FeGeAl in I4mm was studied in DFT-PBEsol, where its DOS within ~0.2 eV of EF equals 0.283 states/eV per atom, its mean carrier speed at the Fermi energy equals 4.148 10⁵ m/s, its spin polarization P close to the Fermi level equals 51.94 %, its largest single-site spin moment (m_max) equals 1.108 μ_B, its magnetocrystalline anisotropy K per atom (K > 0 for an easy axis) equals -0.010 meV/atom and its uniaxial magnetocrystalline anisotropy constant Ku (positive for easy axis) equals -0.127 MJ/m³.

Within DFT (r2SCAN), SnRhLa4 in C2/c is found to have a closest La–Rh contact distance of 2.73 Å and a closest La–Sn contact distance of 3.41 Å.